Formula	Symmetry	Method	Wavelength (dip in reflectance) [nm]	Reflectance (dip in reflectance) [%]
orthorhombic Sr3CaSb2	Immm, No. 71	r2SCAN+rVV10	670	26
cubic Eu3HgO	Pm-3m, No. 221	r2SCAN+rVV10	650	40
HfPt4Al3	R-3m	r²SCAN	400	37
tetragonal LaPdZnSi2	I-4m2, No. 119	r²SCAN	570	45
orthorhombic Ti3Ir4Al	Pmma, No. 51	r²SCAN	670	51
orthorhombic Mg2Pt5Au	Pbam, No. 55	r²SCAN	740	60
vulcanite CuTe	-	r2SCAN+rVV10	480	25
tetragonal BaAcMnO4	I4mm, No. 107	r2SCAN+U	600	8
Dy3AlC	Pm-3m	r²SCAN	740	41
tetragonal La2Ag3AuGa4	P-4m2, No. 115	r²SCAN	420	39
monoclinic Ca2Ni2Zn	C2/c, No. 15	r²SCAN	400	50
monoclinic Sc6GeTe3S2	C2/m, No. 12	r²SCAN	450	31
cubic TiPtCuIn	F-43m, No. 216	r²SCAN	460	39
Ba2PdPt3Bi4	P-4m2	r2SCAN+rVV10	490	38
monoclinic Mg2Pd4Sn3	C2/m, No. 12	r²SCAN	410	37
trigonal BaMgAu2Ga2	P-3m1, No. 164	r²SCAN	490	43